NiAlCr4S8 (F-43m) by r2SCAN → elastic constant (C11) 156 GPa, elastic constant (C12) 64.7 GPa, elastic constant (C44) 51.6 GPa
tetragonal Pt2SbS4 (No. 88) by r2SCAN → elastic constant (C11) 134 GPa, elastic constant (C12) 62.7 GPa, elastic constant (C13) 55.1 GPa, elastic constant (C33) 219 GPa, elastic constant (C44) 39.1 GPa, elastic constant (C66) 35.2 GPa
rhombohedral HfSrSb2 (No. 166) by r2SCAN+rVV10 → elastic constant (C11) 102 GPa, elastic constant (C12) 28.5 GPa, elastic constant (C13) 43.5 GPa, elastic constant (C33) 95.1 GPa, elastic constant (C44) 50.5 GPa, elastic constant (C14) 21.7 GPa
monoclinic Ta2CrO6 (No. 14) by r2SCAN+U → elastic constant (C46) -22.3 GPa
triclinic Ni(UO2)2(AsO4)2·12H2O (No. 2) by r2SCAN+U+rVV10 → elastic constant (C44) 9.5 GPa, elastic constant (C55) 9.0 GPa, elastic constant (C66) 11.0 GPa, elastic constant (C14) -2.9 GPa, elastic constant (C15) -2.7 GPa, elastic constant (C16) 5.1 GPa
Rb2GeOSe2 (C2/m) by r2SCAN+rVV10 (remark: elastically unstable) → elastic constant (C46) -4.9 GPa
tetragonal CuRh2Mg3 (No. 123) by r2SCAN → elastic constant (C11) 156 GPa, elastic constant (C12) 91.7 GPa, elastic constant (C13) 74.9 GPa, elastic constant (C33) 172 GPa, elastic constant (C44) 64.9 GPa, elastic constant (C66) 84.8 GPa
rhombohedral Cr3AlMn2S8 (No. 166) by r2SCAN → elastic constant (C11) 147 GPa, elastic constant (C12) 66.2 GPa, elastic constant (C13) 55.3 GPa, elastic constant (C33) 154 GPa, elastic constant (C44) 34.5 GPa, elastic constant (C14) 9.5 GPa
rhombohedral Co2La5B6 (No. 166) by r2SCAN → elastic constant (C11) 218 GPa, elastic constant (C12) 38.0 GPa, elastic constant (C13) 27.8 GPa, elastic constant (C33) 95.9 GPa, elastic constant (C44) 37.8 GPa, elastic constant (C14) 1.9 GPa
monoclinic Al2CuY2 (No. 12) by r2SCAN → elastic constant (C11) 126 GPa, elastic constant (C12) 48.1 GPa, elastic constant (C13) 45.2 GPa, elastic constant (C22) 133 GPa, elastic constant (C23) 53.6 GPa, elastic constant (C33) 123 GPa
rhombohedral Pt2CsSe3 (No. 166) by r2SCAN+rVV10 → elastic constant (C11) 82.0 GPa, elastic constant (C12) 29.3 GPa, elastic constant (C13) 18.0 GPa, elastic constant (C33) 33.3 GPa, elastic constant (C44) 10.3 GPa, elastic constant (C14) -2.5 GPa
tetragonal NiTi2 (No. 139) by r2SCAN → elastic constant (C11) 254 GPa, elastic constant (C12) 92.5 GPa, elastic constant (C13) 122 GPa, elastic constant (C33) 191 GPa, elastic constant (C44) 78.4 GPa, elastic constant (C66) 60.2 GPa
trigonal ZnBi2Ba3O9 (No. 164) by r2SCAN → elastic constant (C11) 211 GPa, elastic constant (C12) 79.7 GPa, elastic constant (C13) 69.8 GPa, elastic constant (C33) 223 GPa, elastic constant (C44) 55.8 GPa, elastic constant (C14) 12.3 GPa
orthorhombic TiMg (No. 67) by r2SCAN → elastic constant (C44) 58.0 GPa, elastic constant (C55) 62.5 GPa, elastic constant (C66) 88.2 GPa
SrNiC2 (Amm2) by r2SCAN → elastic constant (C44) 113 GPa, elastic constant (C55) 54.7 GPa, elastic constant (C66) 51.9 GPa
hexagonal BaGeTeO6 (No. 188) by r2SCAN → elastic constant (C11) 226 GPa, elastic constant (C12) 109 GPa, elastic constant (C13) 52.9 GPa, elastic constant (C33) 131 GPa, elastic constant (C44) 34.0 GPa
orthorhombic InNbTe2O8 (No. 29) by r2SCAN → elastic constant (C11) 144 GPa, elastic constant (C12) 33.3 GPa, elastic constant (C13) 61.6 GPa, elastic constant (C22) 121 GPa, elastic constant (C23) 31.8 GPa, elastic constant (C33) 202 GPa
tetragonal MgCa4Sr4 (No. 139) by r2SCAN → elastic constant (C11) 29.5 GPa, elastic constant (C12) 2.6 GPa, elastic constant (C13) 13.2 GPa, elastic constant (C33) 19.3 GPa, elastic constant (C44) 11.9 GPa, elastic constant (C66) 0.7 GPa
Eu2Rh5B4 (Fmmm) by r2SCAN → elastic constant (C44) 82.1 GPa, elastic constant (C55) 88.6 GPa, elastic constant (C66) 81.7 GPa
monoclinic Y2OC2N4 (No. 15) by r2SCAN → elastic constant (C44) 58.8 GPa, elastic constant (C55) 58.3 GPa, elastic constant (C66) 45.0 GPa, elastic constant (C15) 12.6 GPa, elastic constant (C25) 3.0 GPa, elastic constant (C35) 1.1 GPa
tetragonal Sn5Y8Sb (No. 82) by r2SCAN → elastic constant (C11) 128 GPa, elastic constant (C12) 34.8 GPa, elastic constant (C13) 32.2 GPa, elastic constant (C33) 127 GPa, elastic constant (C44) 29.7 GPa, elastic constant (C66) 31.3 GPa
tetragonal Rh4La2GeSb3 (No. 115) by r2SCAN → elastic constant (C11) 188 GPa, elastic constant (C12) 76.6 GPa, elastic constant (C13) 108 GPa, elastic constant (C33) 189 GPa, elastic constant (C44) 50.1 GPa, elastic constant (C66) 27.0 GPa
tetragonal Y3C4 (No. 128) by r2SCAN → elastic constant (C11) 238 GPa, elastic constant (C12) 57.7 GPa, elastic constant (C13) 61.4 GPa, elastic constant (C33) 238 GPa, elastic constant (C44) 58.1 GPa, elastic constant (C66) 90.3 GPa
monoclinic Zn2MgO3 (No. 9) by r2SCAN → elastic constant (C11) 219 GPa, elastic constant (C12) 110 GPa, elastic constant (C13) 92.6 GPa, elastic constant (C22) 220 GPa, elastic constant (C23) 92.5 GPa, elastic constant (C33) 239 GPa